At the r2SCAN level, IrCoY2B2N2 (space group #115) shows a DOS at E_F of 0.19 per eV per atom.

According to r2SCAN+rVV10, amorphous Si0.91Sr0.09Ox (remark: a learned potential made the glass) has a harmonic lattice specific heat C_V at 500 K of 0.896 J/g·K and a harmonic lattice specific heat C_V at 600 K of 0.954 J/g·K.

At the r2SCAN level, CdAg3Na3Cl8 (space group #166) shows an electron effective mass m* of 0.40 m0.

According to vdW-DF-cx, Rh3IrTi4As4 (space group #215) (with the lattice vectors of Hf4IrRh3As4) has a directionally averaged hole effective mass (harmonic mean) of 0.468 m0.

At the HSE06+D3 level, BaFe2O3(OH)2·9H2O (space group #2) (remark: the magnetic order is undecided) shows a largest local moment of 3.72 Bohr magnetons, a magnetization of 0.00 T and an energy advantage of parallel spin alignment over the best alternative arrangement of -236 meV per magnetic atom.

According to r2SCAN, ScZr2Sn (space group P4/mmm) has an E_f of -0.40 eV atom⁻¹.

According to r2SCAN, GaLaSrGe (space group #38) has a principal EFG component V_zz at the Sr site of -2.63 ×10²¹ V/m², a Sr-site field-gradient asymmetry parameter of 0.62, a Sr quadrupolar coupling constant C_Q (absolute value) of 19.4 MHz, a highest ν_NQR(Sr) of 3.13 MHz, a principal EFG component V_zz at the La site of 4.21 ×10²¹ V/m² and a La-site field-gradient asymmetry parameter of 0.30.

At the PBEsol level, Sr2SiO4 (space group Fddd) shows an electron effective mass m* of 0.42 m0.

According to r2SCAN+U, MnCs3F5 (space group #140) has a principal EFG component V_zz at the Mn site of -1.62 ×10²¹ V/m², a Mn-site field-gradient asymmetry parameter of 0.00, a Mn quadrupolar coupling constant C_Q (absolute value) of 12.9 MHz and a highest ν_NQR(Mn) of 3.87 MHz.

According to r2SCAN, from the optical spectrum, Cr5Se8 (space group #12) has a free-carrier plasma frequency ω_p of 1.76 eV.

At the r2SCAN level, AlMnZnS4 (space group #74) shows an E_f of -1.05 eV atom⁻¹.

According to r2SCAN+rVV10, Ba2Cu2S3 (space group C2/m) has a shear modulus of 18.0 GPa, a modulus of elasticity of 48.2 GPa, a Poisson ratio of 0.34, a density of 4.65 g/cm3, a modulus of hydrostatic compression of 48.7 GPa and an A^U of 4.1.

At the r2SCAN+DMFT at 600 K with J = 1 eV, paramagnetic level, MnTaN (space group P4/nmm) (j: 1.0, double counting: following, bands: r2scan, kelvin: 600) shows a DMFT spectral gap in the paramagnetic state of 0.0 eV and a largest DMFT instantaneous on-site magnetic moment (z component) of 2.78 Bohr magnetons.

According to r2SCAN+U, TiPuKO6 (space group #163) has an energy above the convex hull of 134 meV per atom and a density of 4.91 g/cm3.

According to r2SCAN, Rh2YbGdB2N2 (space group #99) has a principal EFG component V_zz at the Gd site of -19.2 ×10²¹ V/m², a Gd-site field-gradient asymmetry parameter of 0.00, a Gd quadrupolar coupling constant C_Q (absolute value) of 590 MHz, a highest ν_NQR(Gd) of 295 MHz, a principal EFG component V_zz at the Rh site of 17.1 ×10²¹ V/m² and a Rh-site field-gradient asymmetry parameter of 0.04.

According to HSE06, SrBa3O4 (space group #38) has a computed E_g of 3.52 eV.

At the r2SCAN+rVV10 level, AlAg2TeSe4 (space group #1) (remark: metallic, and in good metals electrons carry most of the heat) shows a Pugh's ratio B/G of 2.23, a v_l of 2.58 km s⁻¹, a transverse sound velocity of 1.36 km s⁻¹, an average acoustic velocity of 1.52 km s⁻¹, a Debye temperature θ_D of 154 K and a minimum lattice thermal conductivity of 0.34 W/(m K).

According to r2SCAN+U and HSE06, TbCrO4 (space group I4122) has an ε_s of 12.9.

According to r2SCAN, Rh2NiCr2 (space group #12) has a real part of the dielectric constant at a wavelength of 633 nm of -14 and an optical dielectric constant (imaginary part, 633 nm) of 39.

According to HSE06, MoErB4 (space group #55) (remark: 4f levels left out) has a computed E_g of 0.53 eV.

At the r2SCAN level, AlCo3Pt2 (space group P2/m) (on the lattice of FeCo3Pt2) (remark: doubtful: the cells may differ in a second way, such as a distortion that only some of them made, so their differences needn't come from the stated change) shows an electronic density of states near the Fermi level (within about 0.2 eV) of 0.685 states/eV per atom and a spin polarization ratio near the Fermi energy of -55.20 %.

At the r2SCAN+rVV10 level, CuRb5Cl6 (space group #12) shows an energy above the convex hull of 86 meV per atom, a cohesive energy per atom of 3.28 eV atom⁻¹ and a density of 2.93 g/cm3.

According to PET-MAD-S 1.6 (machine-learned potential), a sheet of GeBiSbTe4 (+2.4% biaxial strain in its plane) has a strain energy per atom of 6.426 meV per atom and an average in-plane stress σ_2D (+ tensile, − compressive) of 1.811 N/m.

At the r2SCAN level, Ag2RuSc8 (space group #12) shows a shear modulus of 36.3 GPa, a modulus of elasticity of 94.2 GPa, a Poisson ratio of 0.30, a density of 4.76 g/cm3, a modulus of hydrostatic compression of 78.3 GPa and an A^U of 0.18.